| Compound | Space group | Method | Result |
|---|---|---|---|
| orthorhombic CaAg3Al2 intermetallic | #65 | HSEsol+SOC | unit cell volume 230.7 Å³; number of atoms in the cell 12 |
| tetragonal TiNb7 intermetallic | #139 | DFT (PBEsol) | cell volume 278.1 Å³; number of atoms in the cell 16 |
| cubic barium niobium sulfide BaNbS3 | #221 | hybrid DFT (HSE06) | unit-cell volume 114.0 Å³; number of formula units Z 1; volume per atom 22.80 Å³ |
| orthorhombic titanium tin oxide Ti3SnO8 | #71 | r²SCAN+D3(BJ) | unit cell volume 258.1 Å³; number of atoms in the cell 24 |
| cubic UCu5 intermetallic | #216 | r²SCAN-L | unit-cell volume (24 atoms) 345.3 Å³ |
| InGa3S4 | P3m1 | PBE+D3(BJ) | unit cell volume 181.5 Å³; number of formula units Z 1 |
| WCrOs | Imma | PET-OMat-S (machine-learned potential) | volume of the unit cell (12 atoms) 171.8 Å³ |
| trigonal magnesium cadmium oxide MgCdO2 | #156 | AM05 | volume of the unit cell 57.36 Å³; number of formula units Z 1 |